| formula | symmetry | system | method | CBM effective mass [m₀] |
|---|---|---|---|---|
| V$_3$ScSr$_4$O$_{12}$ | I4/mmm, tetragonal | - | r²SCAN+U | 0.77 |
| C$_{28}$H$_{32}$CdO$_9$ | C2, monoclinic | 3 GPa | mBEEF | 2.75 |